First-principles data

tetragonal Mo4N3 (I4/mmm) by GAM -> unit cell volume 154.8 Å³, number of atoms in the cell 14
orthorhombic NbTi3C2N2 (Cmmm) by r2SCAN-L -> unit cell volume (Z = 2) 162.4 Å³
monoclinic Ti5KO8 (Cm) by DFT (r2SCAN) -> unit cell volume 684.3 Å³, number of atoms in the cell 56
tetragonal Al3NiRhIr (P4mm) by PET-OMat-S (machine-learned potential) -> unit cell volume (Z = 1) 78.65 Å³